DFT results

PBE run on MnIrSi [Pnma] (remark: other calculations of this phase find no net moment) finished: total magnetic moment per formula unit = 3.53 μB
PBE+U run on Sr2RuFeO6 [I4/mmm] finished: total magnetic moment per formula unit = 0.00 μB
r2SCAN run on Sr2LuIrO6 [P21/c] finished: total magnetic moment per formula unit = 2.0 μB
PBEsol run on L12 MnZn3 [Pm-3m] (remark: not the ground state) finished: total magnetic moment per formula unit = 2.59 μB
r2SCAN run on LaBi3O4S2 [Pm] finished: total magnetic moment per formula unit = 0.00 μB
WC run on FeCo5 [P-3m1] finished: total magnetic moment per formula unit = 10.61 μB
r2SCAN run on Cs3Eu(AsO4)2 [P2_1/m] finished: total magnetic moment per formula unit = 6.00 μB
rev-vdW-DF2 run on PbLuAuSe3 [P-1] finished: total magnetic moment per formula unit = 0.00 μB
r2SCAN run on Hf6Zr2C [P-3m1] finished: total magnetic moment per formula unit = 0.00 μB
HSE06 run on Bi2Pd3Se6 [I-43m] finished: total magnetic moment per formula unit = 0.00 μB
r2SCAN run on TiPt [P-3m1] finished: total magnetic moment per formula unit = 0.00 μB
PBE0 run on RbClO4 (rubidium perchlorate) [I4_1/amd] finished: total magnetic moment per formula unit = 0.00 μB
r2SCAN+U+rVV10 run on Al2VO5 [C2/c] finished: total magnetic moment per formula unit = 0.00 μB
r2SCAN run on B19 MoRh finished: total magnetic moment per formula unit = 0.00 μB
HSE06 run on CdInPS [R3m] finished: total magnetic moment per formula unit = 0.00 μB
r2SCAN run on ScWN3 [C2/c] finished: total magnetic moment per formula unit = 0.00 μB